Simulation summary

Formula	Symmetry	System	Method	Remark	Result
Au2ZnSiS2Te2	C2	-	DFT-HSE06	-	density 6.234 g/cm³; mean distance to the nearest neighbour 2.358 Å; lattice constant a 14.16 Å; lattice constant b 5.234 Å; lattice constant c 5.876 Å; β of the conventional cell 99.20 °
Rb2ZnGe	Cmcm	neutral Rb self-interstitial, 32-atom simulation cell	N12	doubtful	net spin moment of the cell 0.248 μB; largest spin moment on one atom 0.006 μB
Ta2MnCo9	P4/mmm	-	DFT-r2SCAN	-	unscreened plasma energy of free electrons 3.27 eV; least unscreened plasma energy over polarisations 2.79 eV; lowest plasmon 16.46 eV; sunlight absorbed by an opaque piece 39 %; daylight through a 10 nm film 14 %; width of hyperbolic range 0.00 eV
KNa2IrCl6	R3	-	r²SCAN+rVV10 shifted to the HSE06 gap	-	refractive index at long wavelengths 1.76; electronic permittivity 3.08; refractive index at 589 nm 1.79; birefringence at long wavelengths 0.007; birefringence at 589 nm 0.009; Abbe number 30